Calculated properties

PdNa2Te2 (Cmc21) by r2SCAN meta-GGA -> unit cell volume (Z = 4) 550.4 Å³, volume per atom 27.52 Å³
AlGaAsSb (Pmm2) by r²SCAN+rVV10 -> unit cell volume 102.9 Å³, number of formula units Z 1, volume per atom 25.72 Å³